We ran r2SCAN meta-GGA on Co₆IrNi₃ (P2₁/m, monoclinic) and found that its E_above_hull is 10 meV per atom, its cohesive energy E_c is 4.96 eV/atom, its electronic density of states at the Fermi level N(E_F) is 0.62 per eV per atom, its bare Sommerfeld coefficient is 14.6 mJ/(mol K²), its volumetric mass density is 10.82 g/cc and its DFT+SOC formation energy is -0.012 eV/atom. We ran r2SCAN+rVV10 on AgCsMnTe₃ (P2₁/m, monoclinic) and found that its E_above_hull is 92 meV per atom, its cohesive energy E_c is 3.06 eV/atom, its electronic density of states at the Fermi level N(E_F) is 0.39 per eV per atom, its bare Sommerfeld coefficient is 5.52 mJ/(mol K²), its volumetric mass density is 5.94 g/cc and its DFT+SOC formation energy is -0.568 eV/atom. We ran r2SCAN meta-GGA on Ca₃Pd₂Rh (Cmmm, orthorhombic) and found that its E_above_hull is 56 meV per atom, its cohesive energy E_c is 3.85 eV/atom, its electronic density of states at the Fermi level N(E_F) is 0.37 per eV per atom, its bare Sommerfeld coefficient is 5.22 mJ/(mol K²) and its volumetric mass density is 5.81 g/cc. When SnIrO4 (Cmmm) is calculated with r2SCAN meta-GGA, the E_above_hull is 94 meV per atom, the cohesive energy E_c is 4.94 eV/atom, the electronic density of states at the Fermi level N(E_F) is 0.14 per eV per atom, the bare Sommerfeld coefficient is 1.92 mJ/(mol K²), the volumetric mass density is 9.04 g/cc and the DFT+SOC formation energy is -1.330 eV/atom. When CMgMnRh₂ (P4/mmm, tetragonal) is calculated with r2SCAN meta-GGA, the E_above_hull is 80 meV per atom, the cohesive energy E_c is 4.98 eV/atom, the electronic density of states at the Fermi level N(E_F) is 0.44 per eV per atom, the bare Sommerfeld coefficient is 5.15 mJ/(mol K²) and the volumetric mass density is 7.56 g/cc. When Cu₂Sn₂Sr (C2/m, monoclinic) is calculated with r2SCAN meta-GGA, the E_above_hull is 0.0 meV per atom, the cohesive energy E_c is 3.60 eV/atom, the electronic density of states at the Fermi level N(E_F) is 0.37 per eV per atom, the bare Sommerfeld coefficient is 4.35 mJ/(mol K²), the volumetric mass density is 6.72 g/cc and the DFT+SOC formation energy is -0.374 eV/atom. When As₄Ir₃La₂Ni (P4̄m2, tetragonal) is calculated with r2SCAN meta-GGA, the E_above_hull is 26 meV per atom, the cohesive energy E_c is 5.42 eV/atom, the electronic density of states at the Fermi level N(E_F) is 0.49 per eV per atom, the bare Sommerfeld coefficient is 11.5 mJ/(mol K²), the volumetric mass density is 10.84 g/cc and the DFT+SOC formation energy is -0.873 eV/atom. When CaGa₆Ni₄ (P6̄m2, hexagonal) is calculated with r2SCAN meta-GGA, the E_above_hull is 70 meV per atom, the cohesive energy E_c is 3.83 eV/atom, the electronic density of states at the Fermi level N(E_F) is 0.34 per eV per atom, the bare Sommerfeld coefficient is 8.7 mJ/(mol K²) and the volumetric mass density is 7.14 g/cc. When BaP₂RuTi (I4̄m2, tetragonal) is calculated with r2SCAN meta-GGA, the E_above_hull is 71 meV per atom, the cohesive energy E_c is 5.08 eV/atom, the electronic density of states at the Fermi level N(E_F) is 0.51 per eV per atom, the bare Sommerfeld coefficient is 6.00 mJ/(mol K²) and the volumetric mass density is 5.62 g/cc. When Au₂SrZn₅ (Immm, orthorhombic) is calculated with r2SCAN meta-GGA, the E_above_hull is 59 meV per atom, the cohesive energy E_c is 2.34 eV/atom, the electronic density of states at the Fermi level N(E_F) is 0.38 per eV per atom, the bare Sommerfeld coefficient is 7.20 mJ/(mol K²), the volumetric mass density is 8.83 g/cc and the DFT+SOC formation energy is -0.349 eV/atom. When Cu₈Hf₃ (Pnma, orthorhombic) is calculated with r2SCAN meta-GGA, the E_above_hull is 1 meV per atom, the cohesive energy E_c is 4.74 eV/atom, the electronic density of states at the Fermi level N(E_F) is 0.57 per eV per atom, the bare Sommerfeld coefficient is 14.6 mJ/(mol K²), the volumetric mass density is 11.22 g/cc and the DFT+SOC formation energy is -0.174 eV/atom. We ran r2SCAN+rVV10 on Au₂Ba₈Rh (C2/m, monoclinic) and found that its E_above_hull is 28 meV per atom, its cohesive energy E_c is 3.18 eV/atom, its electronic density of states at the Fermi level N(E_F) is 0.86 per eV per atom, its bare Sommerfeld coefficient is 22.3 mJ/(mol K²), its volumetric mass density is 4.79 g/cc and its DFT+SOC formation energy is -0.340 eV/atom. We ran r2SCAN meta-GGA on GaNi₃Sc₄ (R3̄m, rhombohedral) and found that its E_above_hull is 23 meV per atom, its cohesive energy E_c is 4.62 eV/atom, its electronic density of states at the Fermi level N(E_F) is 0.53 per eV per atom, its bare Sommerfeld coefficient is 10.08 mJ/(mol K²) and its volumetric mass density is 5.40 g/cc. When La2NiGa12 (P4/nbm) is calculated with r2SCAN meta-GGA, the E_above_hull is 2 meV per atom, the cohesive energy E_c is 3.58 eV/atom, the electronic density of states at the Fermi level N(E_F) is 0.24 per eV per atom, the bare Sommerfeld coefficient is 8.5 mJ/(mol K²) and the volumetric mass density is 6.86 g/cc. We ran r2SCAN meta-GGA on K₃S₆TiU₂ (C2/m, monoclinic) and found that its E_above_hull is 34 meV per atom, its cohesive energy E_c is 4.72 eV/atom, its electronic density of states at the Fermi level N(E_F) is 0.26 per eV per atom, its bare Sommerfeld coefficient is 7.2 mJ/(mol K²), its volumetric mass density is 4.58 g/cc and its DFT+SOC formation energy is -1.720 eV/atom. We ran r2SCAN meta-GGA on VPd2Cu2 (C2/m) and found that its E_above_hull is 41 meV per atom, its cohesive energy E_c is 4.28 eV/atom, its electronic density of states at the Fermi level N(E_F) is 0.39 per eV per atom, its bare Sommerfeld coefficient is 4.55 mJ/(mol K²) and its volumetric mass density is 9.75 g/cc. We ran r2SCAN+rVV10 on Bi₆PdRh (C2/m, monoclinic) and found that its E_above_hull is 29 meV per atom, its cohesive energy E_c is 3.33 eV/atom, its electronic density of states at the Fermi level N(E_F) is 0.41 per eV per atom, its bare Sommerfeld coefficient is 7.76 mJ/(mol K²), its volumetric mass density is 10.51 g/cc and its DFT+SOC formation energy is -0.092 eV/atom. When Ga₄SrY (I4̄m2, tetragonal) is calculated with r2SCAN meta-GGA, the E_above_hull is 67 meV per atom, the cohesive energy E_c is 3.50 eV/atom, the electronic density of states at the Fermi level N(E_F) is 0.51 per eV per atom, the bare Sommerfeld coefficient is 7.20 mJ/(mol K²) and the volumetric mass density is 5.54 g/cc. When In₃Lu (Pm3̄m, cubic) is calculated with r2SCAN meta-GGA, the E_above_hull is 0.0 meV per atom, the cohesive energy E_c is 3.30 eV/atom, the electronic density of states at the Fermi level N(E_F) is 0.48 per eV per atom, the bare Sommerfeld coefficient is 4.52 mJ/(mol K²) and the volumetric mass density is 9.09 g/cc. We ran r2SCAN meta-GGA on FeMg₃Pt₁₂ (P4/mmm, tetragonal) and found that its E_above_hull is 1 meV per atom, its cohesive energy E_c is 5.42 eV/atom, its electronic density of states at the Fermi level N(E_F) is 0.82 per eV per atom, its bare Sommerfeld coefficient is 30.9 mJ/(mol K²), its volumetric mass density is 17.05 g/cc and its DFT+SOC formation energy is -0.520 eV/atom. When CuSbSe₃ (Cmc2₁, orthorhombic) is calculated with r2SCAN+rVV10, the E_above_hull is 107 meV per atom, the cohesive energy E_c is 3.13 eV/atom, the electronic density of states at the Fermi level N(E_F) is 0.71 per eV per atom, the bare Sommerfeld coefficient is 8.35 mJ/(mol K²), the volumetric mass density is 5.84 g/cc and the DFT+SOC formation energy is -0.117 eV/atom. When Ge₂RhTi₃ (Immm, orthorhombic) is calculated with r2SCAN meta-GGA, the E_above_hull is 36 meV per atom, the cohesive energy E_c is 5.29 eV/atom, the electronic density of states at the Fermi level N(E_F) is 0.78 per eV per atom, the bare Sommerfeld coefficient is 11.10 mJ/(mol K²) and the volumetric mass density is 6.91 g/cc. We ran r2SCAN meta-GGA on LaPtRh₂ (R3̄m, rhombohedral) and found that its E_above_hull is 0.0 meV per atom, its cohesive energy E_c is 5.87 eV/atom, its electronic density of states at the Fermi level N(E_F) is 0.48 per eV per atom, its bare Sommerfeld coefficient is 4.52 mJ/(mol K²), its volumetric mass density is 12.14 g/cc and its DFT+SOC formation energy is -0.741 eV/atom. When O₈SbSrV₂ (C2/m, monoclinic) is calculated with r2SCAN+U, the E_above_hull is 86 meV per atom, the electronic density of states at the Fermi level N(E_F) is 0.22 per eV per atom, the bare Sommerfeld coefficient is 6.2 mJ/(mol K²), the volumetric mass density is 4.06 g/cc and the DFT+SOC formation energy is -2.360 eV/atom. We ran r2SCAN meta-GGA on RuRh2Pt (I4/mmm) and found that its E_above_hull is 32 meV per atom, its cohesive energy E_c is 5.72 eV/atom, its electronic density of states at the Fermi level N(E_F) is 1.05 per eV per atom, its bare Sommerfeld coefficient is 9.92 mJ/(mol K²), its volumetric mass density is 14.86 g/cc and its DFT+SOC formation energy is -0.013 eV/atom. When AlGaNiRh (Pmmm, orthorhombic) is calculated with r2SCAN meta-GGA, the E_above_hull is 100 meV per atom, the cohesive energy E_c is 4.82 eV/atom, the electronic density of states at the Fermi level N(E_F) is 0.42 per eV per atom, the bare Sommerfeld coefficient is 3.92 mJ/(mol K²) and the volumetric mass density is 8.43 g/cc. We ran r2SCAN meta-GGA on Ca6Pd2Al (Immm) and found that its E_above_hull is 31 meV per atom, its cohesive energy E_c is 3.12 eV/atom, its electronic density of states at the Fermi level N(E_F) is 0.56 per eV per atom, its bare Sommerfeld coefficient is 11.88 mJ/(mol K²) and its volumetric mass density is 3.05 g/cc. When Cl₈HfNa₂Rb (P2/m, monoclinic) is calculated with r2SCAN+rVV10, the E_above_hull is 92 meV per atom, the cohesive energy E_c is 3.68 eV/atom, the electronic density of states at the Fermi level N(E_F) is 0.05 per eV per atom, the bare Sommerfeld coefficient is 1.3 mJ/(mol K²), the volumetric mass density is 2.98 g/cc and the DFT+SOC formation energy is -1.991 eV/atom. We ran r2SCAN meta-GGA on GeLa₂Ni₂ (C2/c, monoclinic) and found that its E_above_hull is 59 meV per atom, its cohesive energy E_c is 4.75 eV/atom, its electronic density of states at the Fermi level N(E_F) is 0.40 per eV per atom, its bare Sommerfeld coefficient is 4.75 mJ/(mol K²) and its volumetric mass density is 7.70 g/cc. We ran r2SCAN meta-GGA on Al₃Fe₂Zn (P4/mmm, tetragonal) and found that its E_above_hull is 81 meV per atom, its cohesive energy E_c is 3.72 eV/atom, its electronic density of states at the Fermi level N(E_F) is 0.38 per eV per atom, its bare Sommerfeld coefficient is 5.40 mJ/(mol K²) and its volumetric mass density is 5.58 g/cc. We ran r2SCAN meta-GGA on Co₉Mg₂Zr (R3̄m, rhombohedral) and found that its E_above_hull is 40 meV per atom, its cohesive energy E_c is 4.34 eV/atom, its electronic density of states at the Fermi level N(E_F) is 0.91 per eV per atom, its bare Sommerfeld coefficient is 25.7 mJ/(mol K²) and its volumetric mass density is 7.12 g/cc. We ran r2SCAN meta-GGA on Pd6Ag5Ga (Immm) and found that its E_above_hull is 6 meV per atom, its cohesive energy E_c is 3.70 eV/atom, its electronic density of states at the Fermi level N(E_F) is 0.24 per eV per atom, its bare Sommerfeld coefficient is 6.7 mJ/(mol K²) and its volumetric mass density is 10.92 g/cc.